With Meep, on r2SCAN+rVV10 with the gap of G₀W₀@r2SCAN, we obtain for zincblende gallium antimonide in F-43m, No. 216 (gap: G0W0, wavelength: 365, period: 100, width: 30, height: 150) a wire grid's extinction ratio at 365 nm of 35.4 dB and a wire grid's transmittance at 365 nm of 60 %.